First-principles data

formula	space group	system	theory	remark	result
ordered Sr0.25Ca0.75Te	Cmmm, #65	interstitial calcium	r2SCAN+rVV10 with HSE06 band edges	further charges may be stable	double donor level (2+/1+) above E_v 2.14 eV; double donor level (2+/1+) below E_c 0.17 eV; donor level (1+/0) above E_v 2.27 eV; donor level (1+/0) below E_c 0.04 eV
HgLi2K3F9	P-3m1, #164	-	r²SCAN	-	largest on-site spin moment (sphere-integrated) 0.54 Bohr magnetons
Ni3Zn2O8	P6_3mc, #186	-	r2SCAN+U shifted to the HSE06 gap	-	calculated onset energy in excess of the band gap E_g 0.27 eV; E_onset (direct absorption, α = 10/μm) 2.29 eV; 589 nm absorption coefficient due to k-conserving transitions 1.1 per μm; η_max of an ideal 0.5 μm thick solar cell (direct transitions only) 17.8 %
Mn2CrAs4	C2/m, #12	-	r²SCAN	-	abs(C_Q) for Mn 11.8 MHz; highest nuclear quadrupole resonance frequency of manganese 3.21 MHz